Calculated properties

* L12 TiCo₃, substitutional antimony on the cobalt site, 1 out of 24: PBEsol (remark: doubtful: the cells may be in different spin or electronic states, so their differences needn't come from the stated change) mean distance between the dopant and its 12 nearest neighbours 2.620 angstrom, lattice volume change on a per-atom basis 1.215 %